Computed values

With r²SCAN+U and HSE06, we obtain for FeCsF3 [C2/c, monoclinic] a frequency of the strongest IR mode of 392 cm⁻¹, a maximum IR mode intensity of 171 km/mol, a combined IR intensity of all vibrational modes of 1064 km/mol and a highest polar LO phonon frequency of 464 cm⁻¹.
Calculations on Mn4B2S6O25 [P-3, trigonal] with r²SCAN+U and HSE06 yield a frequency of the strongest IR mode of 1151 cm⁻¹, a maximum IR mode intensity of 5108 km/mol, a combined IR intensity of all vibrational modes of 28761 km/mol and a highest polar LO phonon frequency of 1455 cm⁻¹.
With r²SCAN, we obtain for Mg3N2 (magnesium nitride) [R-3c, rhombohedral] a frequency of the strongest IR mode of 477 cm⁻¹, a maximum IR mode intensity of 1408 km/mol, a combined IR intensity of all vibrational modes of 4310 km/mol and a highest polar LO phonon frequency of 684 cm⁻¹.
With r²SCAN, we obtain for MoLaN3 [R3c, rhombohedral] a frequency of the strongest IR mode of 290 cm⁻¹, a maximum IR mode intensity of 6342 km/mol, a combined IR intensity of all vibrational modes of 16161 km/mol and a highest polar LO phonon frequency of 824 cm⁻¹.
With r²SCAN, we obtain for K2LiN3H6 [P4_2/m, tetragonal] a frequency of the strongest IR mode of 409 cm⁻¹, a maximum IR mode intensity of 407 km/mol, a combined IR intensity of all vibrational modes of 2609 km/mol and a highest polar LO phonon frequency of 3456 cm⁻¹.
Calculations on Ca2BaSb2 [P-3m1, trigonal] with r²SCAN+rVV10 and r²SCAN yield a frequency of the strongest IR mode of 175 cm⁻¹, a maximum IR mode intensity of 560 km/mol, a combined IR intensity of all vibrational modes of 1049 km/mol and a highest polar LO phonon frequency of 206 cm⁻¹.
Calculations on V5MnO12 [C2, monoclinic] with r²SCAN+U and HSE06 yield a frequency of the strongest IR mode of 666 cm⁻¹, a maximum IR mode intensity of 9167 km/mol, a combined IR intensity of all vibrational modes of 18567 km/mol and a highest polar LO phonon frequency of 946 cm⁻¹.
Calculations on ZrY2CaO6 [R3, rhombohedral] with r²SCAN yield a frequency of the strongest IR mode of 309 cm⁻¹, a maximum IR mode intensity of 2513 km/mol, a combined IR intensity of all vibrational modes of 9460 km/mol and a highest polar LO phonon frequency of 658 cm⁻¹.